Simulation summary

Zr3VSe8 (C2/m) by r2SCAN+rVV10 -> cell volume per atom 25.1 Å³/atom
Ba4MgZn (P4/mmm) by SevenNet-0 (machine-learned potential) -> cell volume per atom 45.9 Å³/atom